Compound  Space group  Functional  Result
SeO2  Pmc2_1  PET-OMAD-S+D3(BJ) (machine-learned potential)  conventional cell volume 162.2 Å³; number of formula units Z 4; volume per atom 13.51 Å³
W3MoS2Se6  Pm  GFN1-xTB (tight binding)  conventional cell volume 222.2 Å³; number of atoms in the cell 12; volume per atom 18.52 Å³
HfIn2Zn  I-4m2  r²SCAN  unit-cell volume (Z = 2) 162.8 Å³
BiInHf6  Pm-3  PET-MAD-S 1.6 (machine-learned potential)  unit cell volume 176.3 Å³; number of atoms in the cell 8; volume per atom 22.04 Å³